First-principles data

Q: What does r2SCAN give for Al4AsTe3 (space group I4/mmm)?
A: The volume of the conventional unit cell (Z = 2) is 371.3 Å³.

Q: What does r2SCAN give for alpha-cristobalite silica?
A: The unit cell volume (Z = 4) is 172.8 Å³.

Task: estimate the SevenNet-l3i5 (machine-learned potential) result for lanthanum platinum germanide (LaPtGe) (space group No. 109).
Answer: cell volume V (Z = 4) 280.6 Å³ and volume per atom 23.38 Å³

Task: estimate the PET-MAD-S 1.6 (machine-learned potential) result for Ge2STe (space group No. 8).
Answer: unit-cell volume 398.1 Å³, number of formula units Z 4 and volume per atom 24.88 Å³

Q: What does PBEsol give for Sn3Si3C8 (space group No. 160)?
A: The volume of the unit cell (hexagonal axes) is 509.1 Å³, the number of formula units Z is 3 and the volume per atom is 12.12 Å³.

Task: estimate the r2SCAN result for molybdenum arsenide (Mo2As3) (space group No. 12).
Answer: volume of the conventional unit cell (Z = 4) 348.8 Å³

Q: What does r2SCAN give for yttrium silver fluoride (YAg6F12) (space group No. 148)?
A: The volume of the unit cell (hexagonal axes) is 870.4 Å³ and the number of atoms in the cell is 57.

Task: estimate the PBEsol result for Pt4Co4Ga intermetallic (space group No. 139).
Answer: unit cell volume 233.9 Å³ and number of formula units Z 2

Task: estimate the r2SCAN result for HfNbMn3Al (space group P63mc).
Answer: unit cell volume 186.1 Å³ and number of formula units Z 2

Task: estimate the r2SCAN result for MnNi3Al2 (space group P4/mmm).
Answer: unit cell volume 71.70 Å³ and number of formula units Z 1

Task: estimate the LDA result for Ga4AsN3 (space group No. 8).
Answer: conventional cell volume 218.4 Å³, number of atoms in the cell 16 and volume per atom 13.65 Å³

Q: What does r2SCAN give for HfNiRhSn intermetallic (space group No. 216)?
A: The conventional cell volume is 257.3 Å³ and the number of atoms in the cell is 16.